First-principles data

With r²SCAN, we obtain for PdNi3Ti2ZrAs4 in Pm a shortest Ni–As bond length of 2.35 angstrom, a shortest Pd–As bond length of 2.43 angstrom, a shortest Ti–As bond length of 2.60 angstrom and a shortest Zr–As bond length of 2.60 angstrom.
Calculations on Cr2Se3 (chromium selenide) in P-31c (600 K) with r²SCAN (remark: metallic, and in good metals electrons carry most of the heat; the lattice part leaves out scattering by electrons, so may be too high) yield a lattice component of thermal conductivity (κl) of 3.3 W/(m K), an isotopically pure lattice thermal conductivity of 3.3 W/(m K), a phonon thermal conductivity for a grain size of 100 nm of 2.5 W/(m K), a phonon thermal diffusivity of 1.7 mm²/s, a volumetric heat capacity at constant volume of 1.99 MJ/(m³ K) and a heat-capacity-weighted relative anharmonic linewidth (% of phonon frequency) of 2.1.
Calculations on MnPt6Al in P4/mmm with r²SCAN yield an Al quadrupolar coupling magnitude of 0.662 MHz and a highest NQR transition frequency for Al of 0.199 MHz.
Calculations on AgBiO2 (silver bismuth oxide) in Aem2 with optB86b-vdW yield a crystallographic density Dx of 8.74 g/cm3 and a decomposition energy (negative if stable) of 41 meV/atom.